Calculated properties

We ran HSE06 + spin-orbit coupling on conduction-band electrons in In3GaO6 [R-3, rhombohedral] and found that its peak thermoelectric power factor per relaxation time at room temperature is 2.0 ×10¹⁰ W/(m K² s), its peak thermoelectric power factor per relaxation time at 600 K is 5.5 ×10¹⁰ W/(m K² s) and its peak thermoelectric power factor per relaxation time at 900 K is 9.9 ×10¹⁰ W/(m K² s).
We ran r2SCAN on Ti2RhCu [P4/mmm, tetragonal] and found that its average volume per atom is 14.5 Å³ per atom.
When Sb_W in 2H-tungsten diselenide [P63/mmc, hexagonal] is calculated with r2SCAN+rVV10 with HSE06 band edges, the number of singly occupied orbitals in the 0 charge state is 1, the number of singly occupied orbitals in the -1 charge state is 0.00 and the number of singly occupied orbitals in the -2 charge state is 1.
When ScSe2 [C2/m, monoclinic] is calculated with r2SCAN, the stiffness matrix element C11 is 62.1 GPa, the stiffness matrix element C12 is 20.4 GPa, the stiffness matrix element C13 is 20.4 GPa, the stiffness matrix element C22 is 96.4 GPa, the stiffness matrix element C23 is 17.6 GPa and the stiffness matrix element C33 is 155 GPa.
We ran r2SCAN+rVV10 on cubic Li2Se(111) on a tetragonal HfO2(101) substrate and found that its interfacial work of separation is 0.715 J m⁻², its shortest nearest-neighbour distance across the interface is 1.87 Å and its interfacial dipole shift is -1.09 eV.
When Mg5ZnGe3O12 [P1, triclinic] is calculated with r2SCAN (remark: doubtful), the hole effective mass mh* harmonically averaged over directions is 5.615 m0.
We ran r2SCAN on Zr5Hg3 [P4/mmm] and found that its C_abs/V of a small sphere in water (400–700 nm) is 15 μm²/μm³ and its C_abs/V of a small sphere in water (700–1350 nm) is 5.5 μm²/μm³.
When La3Rh4In4 [Immm, orthorhombic] is calculated with r2SCAN, the avg. Bader charge (La) is 1.45 e, the avg. Bader charge (Rh) is -1.23 e and the avg. Bader charge (In) is 0.14 e.